Computed values

At the r2SCAN+U+rVV10 level, Tl2MnCl4 (P21/m, #11) shows a computed minimum direct band gap of 3.84 eV and a computed band gap with SOC of 3.38 eV.

At the r2SCAN level, La2FePtSi4 (Amm2, #38) shows a computed electronic band gap of 0.00 eV.

At the r2SCAN+rVV10 with HSE06 band edges level, W(111) [Im-3m] on top of K2O(111) [Fm-3m] (remark: this method failed a lab check: a barrier's change between two metals on one substrate) shows an n-type Schottky barrier of -0.0286 eV and a p-type Schottky barrier of 3.24 eV.

At the r2SCAN level, Sr2Pd2Si (Fdd2, #43) shows an imaginary dielectric function ε2 (interband only) at 3 eV of 7.4 and an imaginary dielectric function ε2 (interband only) at 5 eV of 5.2.